Calculated properties

HSE predicts that Sn-site Ga (site 3 of 3) in Pb<sub>5</sub>Sn<sub>3</sub>S<sub>4</sub>Se<sub>4</sub> in Pmm2 (1 of 6 replaced) (remark: doubtful: it includes the strain energy of another functional's geometry) has a substitution energy of 0.5 eV. r²SCAN gives Al-site Pb in purple plague (AuAl<sub>2</sub>) (1 of 16 replaced) a substitution energy of 1.6 eV.